Computed values

We ran DFT-r2SCAN on the 189Os Mössbauer effect in Ca2OsIO6 (space group C2/m, No. 12) and found that its Os isomer shift relative to a ¹⁸⁹Ir source is -1.74 mm/s.